First-principles data

Ta₂Sn (P6₃/mmc)
functional: r2SCAN
remark: without LO-TO splitting
top zone-centre optical mode: 220 cm⁻¹

Sc₆NiRu₂Ir₃ (C2/m), +1% uniaxial strain along [010]
functional: PBEsol
remark: without LO-TO splitting
top zone-centre optical mode: 291 cm⁻¹

MgRhPdZn (F-43m)
functional: PBEsol
remark: without LO-TO splitting
top zone-centre optical mode: 308 cm⁻¹

Ga₂Al₂N₃P (P3m1), +0.8% biaxial strain in the (0001) plane
functional: PET-OMat-S (machine-learned potential)
remark: without LO-TO splitting
top zone-centre optical mode: 706 cm⁻¹

SiGe4C (P3m1), at 6 GPa
functional: HSE06
remark: without LO-TO splitting
top zone-centre optical mode: 690 cm⁻¹

NaRhS₂ (P-3m1)
functional: SG4
remark: without LO-TO splitting
top zone-centre optical mode: 331 cm⁻¹

HgZn2S3 (P21)
functional: PET-OMat-S (machine-learned potential)
remark: without LO-TO splitting
top zone-centre optical mode: 311 cm⁻¹

ordered In₀.₇₅Al₀.₂₅P (Pm)
functional: PBEsol
remark: without LO-TO splitting
top zone-centre optical mode: 410 cm⁻¹

W₂SO₅ (P4mm), +1.5% biaxial strain in the (110) plane
functional: PBE0
remark: without LO-TO splitting
top zone-centre optical mode: 1079 cm⁻¹

BaIrNiGa (R3m)
functional: MACE-MPA-0 (machine-learned potential)
remark: without LO-TO splitting
top zone-centre optical mode: 203 cm⁻¹

Nb4VCrC2N4 (Cm), +1.5% biaxial strain in the (100) plane
functional: PBEsol
remark: without LO-TO splitting
top zone-centre optical mode: 661 cm⁻¹

Mg₂Cd₂S₃Te (Cmmm)
functional: HSE06
remark: without LO-TO splitting
top zone-centre optical mode: 261 cm⁻¹

Mn₂RuSi (F-43m)
functional: HSE06
remark: without LO-TO splitting
top zone-centre optical mode: 303 cm⁻¹

ordered Cd₀.₅Mg₀.₅Se (P4/mmm), on the lattice of CdMgS2
functional: HSE06
remark: without LO-TO splitting
top zone-centre optical mode: 250 cm⁻¹

Y₂MgMnO₆ (P2₁/c)
functional: r2SCAN+U
remark: without LO-TO splitting
top zone-centre optical mode: 684 cm⁻¹

Sc₂SnTe₄ (C2/m)
functional: r2SCAN+rVV10
remark: without LO-TO splitting
top zone-centre optical mode: 243 cm⁻¹